DFT results

Sn2BaCs2S4 in C2/m | r²SCAN | volume of the unit cell (18 atoms) 609.7 Å³ | volume per atom 33.87 Å³
AlCu in Pm-3m | r²SCAN | volume of the unit cell (2 atoms) 25.84 Å³ | volume per atom 12.92 Å³
Al4NAs2Sb in Pmm2 | GGA-PBEsol | volume of the unit cell (8 atoms) 160.6 Å³ | volume per atom 20.08 Å³
In3Sc3Te4I4 in R3m | r²SCAN+rVV10 | volume of the unit cell (hexagonal axes) 1476 Å³ | number of formula units Z 3
Pd2Au2AgCu2 in C2/m | r²SCAN+SOC | volume of the unit cell (14 atoms) 209.7 Å³
simple cubic Ge | LDA | volume of the unit cell 18.54 Å³ | number of atoms in the cell 1
ordered Cs0.5Li0.5I in P-3m1 | GGA-PBEsol | volume of the unit cell 156.9 Å³ | number of atoms in the cell 4 | volume per atom 39.23 Å³
AlInTe3 in P63/mmc | GGA-PBEsol | volume of the unit cell 317.6 Å³ | number of atoms in the cell 10
HgPbS2 in P3m1 | LDA | volume of the unit cell (Z = 2) 226.8 Å³
Cs2SrCaBi2 in Pccm | r²SCAN+rVV10 | volume of the unit cell 561.2 Å³ | number of formula units Z 2
CsCl-type CsBr | revPBE | volume of the unit cell 93.48 Å³ | number of formula units Z 1
Al2Ru in Pnma | GGA-PBEsol | volume of the unit cell (12 atoms) 165.7 Å³
AgUSi in P63/mmc | SCAN+rVV10 | volume of the unit cell 109.4 Å³ | number of atoms in the cell 6 | volume per atom 18.23 Å³
Cu6PbWSe8 in F-43m | r²SCAN | volume of the unit cell (Z = 4) 1471 Å³
PdIrMn2 in P4/mmm | GGA-PBE | volume of the unit cell 56.42 Å³ | number of atoms in the cell 4
PdNa2C2 in P-3m1 | GGA-PBEsol | volume of the unit cell 89.72 Å³ | number of atoms in the cell 5
MnB4 in Immm | GGA-PBEsol | volume of the unit cell 72.12 Å³ | number of formula units Z 2
AlGaSeS in P-3m1 | LDA | volume of the unit cell 178.2 Å³ | number of atoms in the cell 8
SnZrSrBaO6 in F-43m | GGA-PBE | volume of the unit cell 590.5 Å³ | number of atoms in the cell 40
MoVTiTe6 in Cm | BEEF-vdW | volume of the unit cell (Z = 2) 491.2 Å³
NaGdMnTiO6 in Pc | r²SCAN | volume of the unit cell 212.2 Å³ | number of atoms in the cell 20
V2Ag2C in R-3m | rMS-RPBEl | volume of the unit cell (hexagonal axes) 203.2 Å³ | number of formula units Z 3 | volume per atom 13.55 Å³
SiGeSb in P-3m1 | PET-OMAD-S (machine-learned potential) (remark: doubtful: it relaxed to a cell whose proportions differ from the given one's by over 8%) | volume of the unit cell 162.1 Å³ | number of atoms in the cell 6 | volume per atom 27.01 Å³
TiRh7 in Fm-3m | optB88-vdW | volume of the unit cell (Z = 4) 457.2 Å³
InLaTe2 in Amm2 | PET-OMAD-S (machine-learned potential) | volume of the unit cell 243.9 Å³ | number of formula units Z 2
Sn2TiS6 in P-31m | r²SCAN+rVV10 | volume of the unit cell 199.0 Å³ | number of atoms in the cell 9
zinc blende TaC | r²SCAN | volume of the unit cell 111.8 Å³ | number of atoms in the cell 8
NbBr5 in P-1 | MS2 | volume of the unit cell 418.1 Å³ | number of atoms in the cell 12
KMo2O6 in Pmmn | r²SCAN | volume of the unit cell (18 atoms) 239.8 Å³
CdIn2Se4 in I-42m | MACE-MPA-0 (machine-learned potential) | volume of the unit cell (Z = 2) 428.1 Å³
cubic K2SiF6 in Fm-3m | SevenNet-l3i5 (machine-learned potential) | volume of the unit cell 562.6 Å³ | number of atoms in the cell 36
ZrSc4N4 in R-3m | r²SCAN | volume of the unit cell (hexagonal axes) 352.6 Å³ | number of atoms in the cell 27